First-principles data

TaFeSi in P21/m by r2SCAN => shortest Fe–Si bond length 2.33 Å, shortest Ta–Si bond length 2.59 Å
C9H8OS in P212121 by r²SCAN+rVV10 => shortest C–H bond length 1.07 Å, minimum C–C interatomic distance 1.21 Å, shortest O–S bond length 1.50 Å
LiCoP3O9 in P212121 by r²SCAN+U => shortest P–O bond length 1.48 Å, shortest Li–O bond length 2.02 Å, shortest Co–O bond length 2.07 Å
CaIn2Ga in I4/mmm by r2SCAN => shortest In–Ga bond length 2.98 Å, shortest Ca–Ga bond length 3.11 Å, shortest Ca–In bond length 3.28 Å
MgCo6AsP3 in Amm2 by r2SCAN => shortest Co–P bond length 2.17 Å, shortest Co–As bond length 2.26 Å, shortest Mg–P bond length 2.67 Å
(HCl)2(Cl2) in Cm by r²SCAN+rVV10 => shortest H–Cl bond length 1.29 Å, minimum Cl–Cl interatomic distance 2.01 Å
MgCu2Au in Pmmn by r2SCAN => shortest Cu–Au bond length 2.65 Å, shortest Mg–Cu bond length 2.72 Å
CsP5 in Pmc21 by r²SCAN+rVV10 => minimum P–P interatomic distance 2.14 Å, shortest Cs–P bond length 3.46 Å
SrLa4Pt4 in I4/m by r2SCAN => shortest La–Pt bond length 2.92 Å, shortest Sr–Pt bond length 3.16 Å
Sc2ZrTiN4 in P2/m by r2SCAN => shortest Ti–N bond length 2.19 Å, shortest Sc–N bond length 2.22 Å, shortest Zr–N bond length 2.23 Å
Ni2In-type ytterbium dihydride by r2SCAN => shortest Yb–H bond length 2.15 Å
MgNiSn in Pnma by r2SCAN => shortest Ni–Sn bond length 2.53 Å, shortest Mg–Ni bond length 2.66 Å
La2SeSF2 in P4mm by r2SCAN => shortest La–F bond length 2.59 Å, shortest La–Se bond length 3.01 Å, shortest La–S bond length 3.03 Å
Ca2Fe2Si2N in C2/m by r2SCAN => shortest Fe–N bond length 1.80 Å, shortest Fe–Si bond length 2.36 Å, shortest Ca–N bond length 2.55 Å
La2Pt3Sn in P63/mmc by r2SCAN => minimum Pt–Pt interatomic distance 2.62 Å, shortest Pt–Sn bond length 2.62 Å, shortest La–Pt bond length 3.25 Å
Ca8ZnSn2 in C2/m by r2SCAN => shortest Ca–Zn bond length 3.13 Å, shortest Ca–Sn bond length 3.18 Å
Gd4CoCl5 in C2/m by r²SCAN+rVV10 => shortest Gd–Co bond length 2.50 Å, shortest Gd–Cl bond length 2.78 Å
NbHTe2 in R3m by r²SCAN+rVV10 => shortest Nb–H bond length 2.07 Å, shortest H–Te bond length 2.83 Å, shortest Nb–Te bond length 2.83 Å
K3IBr6 in P21/c by r²SCAN+rVV10 => shortest I–Br bond length 2.71 Å, shortest K–Br bond length 3.14 Å
La2ScVS6 in P21/c by r2SCAN => shortest V–S bond length 2.42 Å, shortest Sc–S bond length 2.53 Å, shortest La–S bond length 2.88 Å
Sc2Pd3Cu2 in C2/m by r2SCAN => minimum Cu–Cu interatomic distance 2.59 Å, shortest Pd–Cu bond length 2.64 Å, shortest Sc–Pd bond length 2.71 Å
Ca3YPu2N6 in C2/m by r2SCAN => shortest Pu–N bond length 2.25 Å, shortest Y–N bond length 2.41 Å, shortest Ca–N bond length 2.51 Å
CrRh in Cmmm by r2SCAN => minimum Cr–Cr interatomic distance 2.45 Å, shortest Cr–Rh bond length 2.61 Å
CeHg2I8 in C2/m by r²SCAN+rVV10 => shortest Hg–I bond length 2.67 Å, shortest Ce–I bond length 3.04 Å